Q: What does PBEsol, harmonic give for europium tantalum nitride (EuTaN2) (R-3m)?
A: The highest phonon frequency calculated with PBEsol is 558 cm-1, the PBEsol minimum phonon frequency ω_min (negative if imaginary, otherwise set to 0) is 0 cm-1 and the minimum PBEsol ω_opt at Γ (< 0 if imaginary) is 103 cm-1.

Q: What does PBEsol, harmonic give for terbium cobalt boride (TbCo2B2) (I4/mmm)?
A: The highest phonon frequency calculated with PBEsol is 629 cm-1, the PBEsol minimum phonon frequency ω_min (negative if imaginary, otherwise set to 0) is 0 cm-1 and the minimum PBEsol ω_opt at Γ (< 0 if imaginary) is 144 cm-1.

Q: What does PBEsol, harmonic give for half-Heusler HoAuPb?
A: The highest phonon frequency calculated with PBEsol is 139 cm-1, the PBEsol minimum phonon frequency ω_min (negative if imaginary, otherwise set to 0) is 0 cm-1, the minimum PBEsol ω_opt at Γ (< 0 if imaginary) is 111 cm-1, the normalized first moment of the Au partial phonon DOS (PBEsol) is 94 cm-1, the DFT-PBEsol per-axis ⟨u²⟩^(1/2) of Au at T = 298 K is 0.088 angstrom and the DFT-PBEsol per-axis ⟨u²⟩^(1/2) of Au at T = 0 K is 0.033 angstrom.